Simulation summary

tetragonal Mg3Pt2Hg (P4/mmm) / PBEsol with the coupling to phonons / Sommerfeld coefficient γ: 4.59 mJ/(mol K²)
tetragonal Re2BeSi (P4mm) / PBEsol with the coupling to phonons / Sommerfeld coefficient γ: 2.03 mJ/(mol K²)
Sr2LaNi (Cmcm) / PBEsol with the coupling to phonons / Sommerfeld coefficient γ: 11.36 mJ/(mol K²)
orthorhombic LaGaSb2 (C2221) / PBEsol with the coupling to phonons / Sommerfeld coefficient γ: 3.78 mJ/(mol K²)
cubic BaCa (Pm-3m) / PBEsol with the coupling to phonons / Sommerfeld coefficient γ: 13.45 mJ/(mol K²)
YbPtSn (P-62m) / PBEsol with the coupling to phonons / Sommerfeld coefficient γ: 8.59 mJ/(mol K²)
Nb2ReTc (Fm-3m) / PBEsol with the coupling to phonons / Sommerfeld coefficient γ: 3.08 mJ/(mol K²)
tetragonal LaYTe (I4/mmm) / PBEsol with the coupling to phonons / Sommerfeld coefficient γ: 12.55 mJ/(mol K²)
tetragonal La2N (I41/amd) / PBEsol with the coupling to phonons / Sommerfeld coefficient γ: 10.37 mJ/(mol K²)
cubic Li2RhAs (F-43m) / PBEsol with the coupling to phonons / Sommerfeld coefficient γ: 9.91 mJ/(mol K²)
Sc2ReOs3 (P63/mmc) / PBEsol with the coupling to phonons / Sommerfeld coefficient γ: 31.98 mJ/(mol K²)
cubic SrYTl2 (Fm-3m) / PBEsol with the coupling to phonons / Sommerfeld coefficient γ: 9.05 mJ/(mol K²)